Computed values

formula, symmetry, case, functional, result
In2Ga4O9, P-3c1, at 600 K, r²SCAN, cubic anharmonic force as a percentage of the harmonic force at classical thermal displacements 19; % of heat-carrying phonon scattering from 4ph processes 12; percentage contribution of tunneling to thermal conductivity 25
orthorhombic La4Se3O4, Amm2, biaxially strained by -2.4% in the (010) plane, GGA-PBEsol, frequency of the lowest Γ-point optical mode (negative values denote imaginary frequencies) 25.20 cm-1
hexagonal Sr6CuSb2, P-62m, -, r2SCAN+rVV10, 3d-projected electron count per Cu site in the occupied bands 9.9; centre of gravity of the occupied Cu 3d states with respect to the Fermi energy -2.49 eV; 5s-projected electron count per Sb site in the occupied bands 1.8; centre of gravity of the occupied Sb 5s states with respect to the Fermi energy -9.23 eV; 5p-projected electron count per Sb site in the occupied bands 5.0; centre of gravity of the occupied Sb 5p states with respect to the Fermi energy -2.42 eV
trigonal erbium oxyselenide, P-3m1, -, r2SCAN shifted to the HSE06 gap, zero-frequency electronic refractive index 2.24; high-frequency dielectric constant 5.01; n at 589 nm 2.31; Δn(λ → ∞) 0.036; birefringence at 589 nm 0.036; reciprocal dispersive power 25
monoclinic Hf2(AsO4)2(SO4), Cc, -, r²SCAN, calculated minimum vertical gap between the valence and conduction bands 5.63 eV; calculated Eg (with SOC) 5.63 eV
tetragonal MnCo2Pd9, P4/mmm, -, PET-OMat-S (machine-learned potential), ΔHf -0.06 eV atom⁻¹
orthorhombic Ta2PtPd, Cmmm, -, PET-OMat-S (machine-learned potential), bulk elastic modulus 219 GPa
cubic CaIr4Sb12, Im-3, -, r²SCAN, calculated band-gap energy 0.00 eV
Sc6O2N, R-3, -, r²SCAN, η of the EFG at N 0.00
Sc3P, Cmcm, (010) surface, GGA-PBEsol, γ_surf 1.32 J/m2
rhombohedral Ba6SrZr(BO3)6, R-3, self-trapped hole (STH), r²SCAN, stabilisation energy of the self-trapped state 0.92 eV; energy level above the valence band maximum 2.25 eV; structural distortion energy ΔE_dist 1.33 eV
trigonal Y3Mg2Sn, P-3m1, -, r²SCAN, shear modulus μ 30.1 GPa; elastic modulus 75.9 GPa; Poisson ratio 0.26; density ρ 4.49 g/cm³; bulk modulus 52.9 GPa; AU 2.8